Calculations on CdSe3Sn2 in I4/mmm, no. 139 with DFT-LDA yield a unit cell volume of 291.0 Å³ and a number of formula units Z of 2. Calculations on PdFeTe2Se2 in P2/m with DFT-LDA yield a unit cell volume (Z = 1) of 125.4 Å³.